Calculated properties

Formula & Space group & System & Theory & Mean distance from the doped site to its 12 nearest neighbours [Å] & Change in volume per atom [%] \\
\hline
tetragonal SnIn9Mg2 & P4/mmm & Cu_Mg defect, 1 out of 4 & DFT (PBEsol) & 3.254 & -0.837 \\